Calculated properties

PET-OMAD-S (machine-learned potential) predicts that GaAl2Sb3 in P3m1 has a unit cell volume of 173.6 Å³ and a number of atoms in the cell of 6.
PET-OMAD-S+D3(BJ) (machine-learned potential) gives SiGe3O8 in P-4 a unit cell volume of 181.3 Å³ and a number of atoms in the cell of 12.
PBEsol predicts that Zr2VC in P-6m2 has a volume of the unit cell (8 atoms) of 125.7 Å³.
r2SCAN+SOC predicts that Hf2GaC in R-3m has a volume of the unit cell (hexagonal axes, 12 atoms) of 193.0 Å³ and a volume per atom of 16.09 Å³.
PBEsol predicts that TiPtGe2 in Pmn21 has a unit cell volume of 129.6 Å³ and a number of formula units Z of 2.
rev-vdW-DF2 gives HoSCl in Pmmn a volume of the unit cell of 157.0 Å³ and a number of atoms in the cell of 6.
r2SCAN+rVV10 gives Cr2Ru in P-3m1 (remark: doubtful) a unit cell volume of 78.28 Å³ and a number of atoms in the cell of 6.
PBEsol+D3(BJ) gives InAl2N3 in I-4m2 a unit cell volume (Z = 2) of 142.5 Å³.
PBEsol predicts that Pt2Mo-type VNi2 in Immm has a unit-cell volume (6 atoms) of 66.27 Å³.
r2SCAN predicts that ScAgZnSn in Pmmm has a volume of the conventional unit cell of 76.68 Å³, a number of atoms in the cell of 4 and a volume per atom of 19.17 Å³.
r2SCAN gives Ti2TaVN6 in Pmn2_1 a unit-cell volume (Z = 2) of 183.4 Å³ and a volume per atom of 9.170 Å³.
PBEsol gives cubic LaFeO3 in Pm-3m (remark: doubtful) a volume of the conventional unit cell of 55.10 Å³, a number of formula units Z of 1 and a volume per atom of 11.02 Å³.